{"compound": "ZrMn2Co2Cu", "space_group": "Imm2", "method": "GGA-PBEsol", "remark": "not the ground state", "mean distance from Mn to its 6 nearest neighbours [Å]": 2.336}